r2SCAN meta-GGA gives hexagonal Al9 Ba1 Rh2 in P6/mmm a ρ × λ (worst axis) of 45.0 ×10⁻¹⁶ Ω m².
r2SCAN meta-GGA gives Cu2HfAl in P63/mmc a ρ × λ (worst axis) of 20.1 ×10⁻¹⁶ Ω m².
r2SCAN meta-GGA predicts that orthorhombic V13 W3 in Amm2 has a ρ × λ (worst axis) of 4.83 ×10⁻¹⁶ Ω m².
r2SCAN meta-GGA predicts that CaMgZn in P-62m has a ρ × λ (worst axis) of 14.1 ×10⁻¹⁶ Ω m².